According to r²SCAN+rVV10 with independent particles and G0W0's gap, where absorption reaches 1 per μm, TlCl (thallous chloride) (space group Pm-3m, No. 221) (r2SCAN+rVV10 optimized structure) has a calculated optical bandgap of 3.65 eV. Measurements on it find a band gap of 3.22 eV (indirect).

At the G0W0 and the Bethe-Salpeter equation, for the lowest exciton, which may be dark or indirect level, rock-salt rubidium bromide (r2SCAN+rVV10 optimized structure) shows a calculated optical bandgap of 6.53 eV. When RbBr (Fm-3m) is measured, the band gap is 7.2 eV (rock salt, mostly low-temperature values).